Calculated properties

compound & space group & case & theory & remark & result \\
\hline
orthorhombic UO2I & No. 63 & - & r2SCAN+rVV10 & - & mean electron mass 17.00 m_e \\
ReAlGe & I4mm & - & r2SCAN+rVV10 & - & bulk modulus 211 GPa \\
Mn4GeS8 & R-3m & - & r²SCAN & - & field gradient Vzz (Ge) -1.46 ×10²¹ V/m²; field gradient's asymmetry (Ge) 0.00; quadrupole coupling size (Ge) 6.92 MHz; highest NQR line (Ge) 1.15 MHz \\
tetragonal Fe2CoZnN & No. 123 & - & HSE & - & computed band gap 0.00 eV \\
rhombohedral AgAsSe2 & No. 166 & - & r²SCAN & - & mean Bader basin volume (Ag) 19.2 Å³; mean Bader basin volume (As) 17.8 Å³; mean Bader basin volume (Se) 24.4 Å³ \\
trigonal La2Pd4InAl & No. 164 & - & r²SCAN & metallic, and in good metals electrons carry most of the heat & bulk over shear modulus 2.82; longitudinal sound speed 3.98 km/s; transverse sound speed 1.95 km/s; mean sound speed 2.19 km/s; Debye temperature 235 K; minimum lattice thermal conductivity 0.57 W/(m K) \\
α-molybdenum monoboride & - & point defect V_Mo^{×}, Mo-rich chemical potentials & r²SCAN & - & unrelaxed formation energy 2.64 eV; change of net moment 0.0 μB \\
D022 NbAl3 & I4/mmm & - & r²SCAN & without LO-TO splitting & top optical phonon 366 cm-1 \\
Ag6Sn3Ge3Si4P12 & Cm & (121) surface & r2SCAN+rVV10 & may be polar & surface energy 1.05 J/m2 \\
trigonal Ga2Mo4O9 & No. 147 & - & r2SCAN+U & - & bulk modulus 208 GPa \\
orthorhombic Y2MnN3 & No. 71 & - & r²SCAN & - & largest spin moment within a sphere 2.74 μB \\
monoclinic C6H6O2S & No. 14 & - & r2SCAN+rVV10 & - & energy above hull 239 meV/atom; cohesive energy 4.83 eV/atom; density 1.57 g/cm³ \\